r2SCAN+rVV10 predicts that monoclinic BaAgScTe3 [P2_1/m] has a gap slope with pressure of -45.7 meV/GPa, a theoretical gap slope with log volume of 1.68 eV, a theoretical least direct gap slope with log volume of 1.04 eV and a hydrostatic bulk modulus of 36.7 GPa.
r2SCAN+rVV10 predicts that MgGaAlTe4 [I-4] has a gap slope with pressure of -65.4 meV/GPa, a theoretical gap slope with log volume of 2.06 eV, a theoretical least direct gap slope with log volume of 0.83 eV and a hydrostatic bulk modulus of 31.5 GPa.
DFT (r2SCAN) predicts that cubic CeRu4P12 [Im-3] has a gap slope with pressure of 7.3 meV/GPa, a theoretical gap slope with log volume of -1.27 eV, a log moment slope with log volume of 1.87 and a hydrostatic bulk modulus of 174 GPa.
r2SCAN+U+rVV10 gives InVF3 [C2/m] a gap slope with pressure of -43.5 meV/GPa, a theoretical gap slope with log volume of 0.69 eV, a theoretical least direct gap slope with log volume of 0.55 eV, a log moment slope with log volume of 0.08 and a hydrostatic bulk modulus of 15.9 GPa.
r2SCAN+U gives trigonal AgNiCrF6 [P-31c] a gap slope with pressure of -85.8 meV/GPa, a theoretical gap slope with log volume of 4.52 eV, a theoretical least direct gap slope with log volume of 4.59 eV, a log moment slope with log volume of 0.02 and a hydrostatic bulk modulus of 52.7 GPa.
r2SCAN+U gives monoclinic CrSnF4 [C2/c] a gap slope with pressure of 78.9 meV/GPa, a theoretical gap slope with log volume of -2.37 eV, a theoretical least direct gap slope with log volume of -2.36 eV, a log moment slope with log volume of 0.01 and a hydrostatic bulk modulus of 30.0 GPa.
DFT (r2SCAN) gives monoclinic Y4N2Se2S [C2/m] a gap slope with pressure of -44.9 meV/GPa, a theoretical gap slope with log volume of 3.35 eV, a theoretical least direct gap slope with log volume of 3.52 eV and a hydrostatic bulk modulus of 74.7 GPa.
DFT (r2SCAN) gives InCr5S8 [C2/m] a gap slope with pressure of -33.2 meV/GPa, a theoretical gap slope with log volume of 1.98 eV, a theoretical least direct gap slope with log volume of 1.89 eV, a log moment slope with log volume of 0.31 and a hydrostatic bulk modulus of 59.7 GPa.
r2SCAN+U+rVV10 gives orthorhombic VRe2O9 [Cmc2_1] a gap slope with pressure of -51.0 meV/GPa, a theoretical gap slope with log volume of 1.75 eV, a theoretical least direct gap slope with log volume of 1.75 eV, a log moment slope with log volume of 0.16 and a hydrostatic bulk modulus of 34.4 GPa.
r2SCAN+U gives triclinic Co2GeO3 [P-1] a gap slope with pressure of -7.9 meV/GPa, a theoretical gap slope with log volume of 0.51 eV, a theoretical least direct gap slope with log volume of -0.17 eV, a log moment slope with log volume of 0.05 and a hydrostatic bulk modulus of 64.9 GPa.
DFT (r2SCAN) predicts that In2CrTeO8 [Cmmm] has a gap slope with pressure of 0.1 meV/GPa, a theoretical gap slope with log volume of -0.01 eV, a theoretical least direct gap slope with log volume of -0.05 eV, a log moment slope with log volume of 0.59 and a hydrostatic bulk modulus of 183 GPa.
r2SCAN+rVV10 predicts that monoclinic C13H7Cl2FO2 [P2_1] has a gap slope with pressure of -159 meV/GPa, a theoretical gap slope with log volume of 1.82 eV, a theoretical least direct gap slope with log volume of 1.81 eV and a hydrostatic bulk modulus of 11.4 GPa.
DFT (r2SCAN) gives monoclinic calcium monoaluminate [P2_1] a gap slope with pressure of 61.2 meV/GPa, a theoretical gap slope with log volume of -5.08 eV and a hydrostatic bulk modulus of 83.1 GPa.
r2SCAN+U gives cubic Cu6CrO8 [Pm-3] a gap slope with pressure of 2.8 meV/GPa, a theoretical gap slope with log volume of -0.46 eV, a theoretical least direct gap slope with log volume of -0.62 eV, a log moment slope with log volume of 0.31 and a hydrostatic bulk modulus of 164 GPa.
r2SCAN+U gives tetragonal HfGeMoO6 [P4_2nm] a gap slope with pressure of 0.9 meV/GPa, a theoretical gap slope with log volume of -0.21 eV, a theoretical least direct gap slope with log volume of -0.32 eV, a log moment slope with log volume of 0.23 and a hydrostatic bulk modulus of 241 GPa.
DFT (r2SCAN) predicts that orthorhombic Sc2SeS2 [Immm] has a gap slope with pressure of -56.7 meV/GPa, a theoretical gap slope with log volume of 3.29 eV, a theoretical least direct gap slope with log volume of 1.60 eV and a hydrostatic bulk modulus of 58.0 GPa.
DFT (r2SCAN) predicts that cubic indium digermanate [Fd-3m] has a gap slope with pressure of 44.6 meV/GPa, a theoretical gap slope with log volume of -10.2 eV, a theoretical least direct gap slope with log volume of -9.55 eV and a hydrostatic bulk modulus of 229 GPa.
DFT (r2SCAN) predicts that tetragonal indium(II) sulfide [I4/mmm] has a gap slope with pressure of -25.9 meV/GPa, a theoretical gap slope with log volume of 1.72 eV, a theoretical least direct gap slope with log volume of -4.49 eV and a hydrostatic bulk modulus of 66.5 GPa.
r2SCAN+rVV10 gives BaS2F10 [C2/c] a gap slope with pressure of -46.6 meV/GPa, a theoretical gap slope with log volume of 0.77 eV, a theoretical least direct gap slope with log volume of 0.62 eV and a hydrostatic bulk modulus of 16.5 GPa.
r2SCAN+rVV10 predicts that monoclinic CsVOCl4 [C2] has a gap slope with pressure of -5.4 meV/GPa, a theoretical gap slope with log volume of 0.07 eV, a theoretical least direct gap slope with log volume of 0.05 eV and a hydrostatic bulk modulus of 13.6 GPa.
DFT (r2SCAN) gives hexagonal BaGa4O7 [P6_3/m] a gap slope with pressure of 49.4 meV/GPa, a theoretical gap slope with log volume of -7.41 eV, a theoretical least direct gap slope with log volume of -7.69 eV and a hydrostatic bulk modulus of 150 GPa.
DFT (r2SCAN) gives chalcopyrite CuBSe2 [I-42d] a gap slope with pressure of -19.8 meV/GPa, a theoretical gap slope with log volume of 1.93 eV, a theoretical least direct gap slope with log volume of 1.93 eV and a hydrostatic bulk modulus of 97.7 GPa.
DFT (r2SCAN) predicts that rhombohedral Sr4IrO6 [R-3c] has a gap slope with pressure of -11.2 meV/GPa, a theoretical gap slope with log volume of 1.19 eV, a theoretical least direct gap slope with log volume of 0.99 eV, a log moment slope with log volume of 0.05 and a hydrostatic bulk modulus of 105 GPa.
DFT (r2SCAN) predicts that orthorhombic Gd2GeO5 [Pnma] has a gap slope with pressure of 32.6 meV/GPa, a theoretical gap slope with log volume of -4.73 eV, a theoretical least direct gap slope with log volume of -4.65 eV, a log moment slope with log volume of 0.02 and a hydrostatic bulk modulus of 145 GPa.